Simulation summary

* fluorite-type CoSi2 in Fm-3m, No. 225: DFT-LDA cell volume V 146.6 Å³, number of atoms in the cell 12
* Nb-Ni compound NbNi7 in Fm-3m, No. 225: r2SCAN meta-GGA (remark: doubtful) conventional cell volume (32 atoms) 362.6 Å³
* NaCl-type BaTe: DFT (PBEsol) unit cell volume (Z = 4) 334.7 Å³, volume per atom 41.84 Å³
* Ir2ZrSi in Cmcm: r2SCAN meta-GGA unit cell volume 248.2 Å³, number of atoms in the cell 16, volume per atom 15.51 Å³
* niobium vanadium phosphide (NbV2P) in Cmcm, No. 63: r2SCAN meta-GGA unit cell volume 223.8 Å³, number of atoms in the cell 16
* rock-salt ScSe in Fm-3m, No. 225: DFT (PBEsol) conventional cell volume 157.0 Å³, number of formula units Z 4
* molybdenum phosphide (MoP) in P-6m2, No. 187: optB88-vdW conventional cell volume 29.41 Å³, number of atoms in the cell 2
* GeSi2O6 in C222, No. 21: MACE-MPA-0 (machine-learned potential) unit cell volume 267.0 Å³, number of formula units Z 2, volume per atom 14.83 Å³
* HfPtSSe3 in Pm, No. 6: DFT-LDA volume of the unit cell (6 atoms) 125.0 Å³
* MgYPd5AsP in P4mm, No. 99: DFT (PBEsol) unit-cell volume (9 atoms) 144.2 Å³
* potassium lithium plutonium oxide (K4LiPu3O12) in Im-3m, No. 229: r2SCAN meta-GGA unit-cell volume (Z = 2) 605.6 Å³, volume per atom 15.14 Å³
* yttrium scandium gallium selenide (Y3ScGa2Se6) in Cm, No. 8: PET-OMAD-S (machine-learned potential) volume of the conventional unit cell 556.8 Å³, number of atoms in the cell 24
* In3O4F in C2/m, No. 12: r2SCAN+rVV10 unit-cell volume 193.8 Å³, number of atoms in the cell 16
* VO2F in Cc, No. 9: r2SCAN+rVV10 unit cell volume (16 atoms) 186.9 Å³
* SbAlPAs in Pmm2, No. 25: PET-OMAD-S (machine-learned potential) unit cell volume 85.55 Å³, number of formula units Z 1, volume per atom 21.39 Å³
* lithium barium niobium nitride (Li3Ba2NbN4) in C2/c, No. 15: HSE06 hybrid DFT conventional cell volume (Z = 4) 610.8 Å³
* Nb-Au-Sn compound NbAuSn2 in P1, No. 1: r2SCAN meta-GGA volume of the unit cell 1600 Å³, number of formula units Z 18
* HfZrAs in I4/mmm: r2SCAN meta-GGA unit cell volume (Z = 4) 233.6 Å³
* CaC2As2 in Pmmm, No. 47: r2SCAN meta-GGA cell volume (5 atoms) 95.85 Å³
* Ba2Sr2ZnHgBi4 in Cm: PET-OMat-S+D3(BJ) (machine-learned potential) unit cell volume 706.2 Å³, number of formula units Z 2
* titanium indium gallium nitride (Ti6InGaN2) in Fm-3m, No. 225: DFT (PBEsol) cell volume 554.9 Å³, number of atoms in the cell 40
* aluminum tantalum nitride (AlTa11N12) in R32, No. 155: DFT-LDA unit cell volume (hexagonal axes, Z = 3) 743.8 Å³
* La-Zn-Al compound La2ZnAl3 in R-3m, No. 166: SCAN+rVV10 cell volume V (hexagonal axes, Z = 3) 388.5 Å³
* ordered In0.5Ga0.5N in P-4m2, No. 115: HSE06 hybrid DFT cell volume (24 atoms) 319.2 Å³